monoclinic Sn2GeSe3 (#15) by r2SCAN meta-GGA => conventional cell volume (24 atoms) 615.6 Å³
monoclinic PbGeSi (#5) by PET-MAD-S 1.6 (machine-learned potential) => unit-cell volume (12 atoms) 324.3 Å³
monoclinic CrF2 (#12) by r²SCAN+U => conventional cell volume (24 atoms) 330.2 Å³
orthorhombic V2NiCu (#40) by r2SCAN meta-GGA => volume of the unit cell 195.5 Å³, number of formula units Z 4, volume per atom 12.22 Å³